We ran r2SCAN meta-GGA on copper dissolved at low concentration in trititanium aluminide (Ti$_{3}$Al) in Pmmn (remark: it replaces Al) and found that its E$_{sol}$ at the solubility limit is 0.52 eV and its relaxation volume ΔV$_{rel}$ is -4.4 Å³ per solute atom.

When silicon dissolved at low concentration in Ni$_{2}$OTi$_{4}$ in Fd$\bar{3}$m is calculated with r2SCAN meta-GGA (remark: it replaces Ni), the E$_{sol}$ at the solubility limit is 0.18 eV and the relaxation volume ΔV$_{rel}$ is 0.2 Å³ per solute atom.

When gold dissolved at low concentration in C54 titanium digermanide in Fddd is calculated with r2SCAN meta-GGA (remark: it replaces Ge), the E$_{sol}$ at the solubility limit is 0.88 eV and the relaxation volume ΔV$_{rel}$ is 6.0 Å³ per solute atom.

We ran r2SCAN meta-GGA on a dilute Sn solute in Ta2N in P-31m (remark: it replaces Ta) and found that its E$_{sol}$ at the solubility limit is 3.42 eV and its relaxation volume ΔV$_{rel}$ is 4.6 Å³ per solute atom.